DFT results

Nb2RuSi2 (space group C2/m) / r²SCAN / conventional cell volume (Z = 4): 303.6 Å³ / volume per atom: 15.18 Å³